Compound; Symmetry; Theory; Remark; Magnetic moment [μB per formula unit]
cubic Be4B6O13; I-43m; r2SCANh; -; 0.00
orthorhombic Cu2CdGeSeS3; Pmn2_1; HSE06 hybrid DFT; -; 0.00
orthorhombic NaCrHfO4; Pmc2_1; r2SCAN meta-GGA; another spin order may be lower; 3.00
rock-salt chromium mononitride; -; DFT (PBE); not the ground state; 2.56
rutile (titania); -; r2SCAN+U; -; 0.00
orthorhombic SrIrAs2; Cmcm; r2SCAN meta-GGA; -; 0.00
orthorhombic ReTiMo2Te8; Pmm2; optB86b-vdW; -; 0.13
triclinic MnAu2Ag6; P-1; WC; another spin order may be lower; 4.20